## In3GaTe2SeS (Cm)
r2SCAN+D3(BJ) results
shortest Te–neighbor distance in the first coordination shell: 2.664 Å
longest Te–X distance (X = first-shell neighbor): 2.836 Å

## TeSe2 (C2), under an applied pressure of 8 GPa
r2SCAN+D3(BJ) results
remark: doubtful: two programs disagree under rev-vdW-DF2
shortest Te–neighbor distance in the first coordination shell: 2.773 Å
longest Te–X distance (X = first-shell neighbor): 2.773 Å